DFT results

When Sc5Hf5Ge6 [Amm2, orthorhombic] is calculated with DFT-r2SCAN (remark: 43% if the elements aren't told apart), the percentage of total facet area from the dominant form in the equilibrium morphology is 31 %.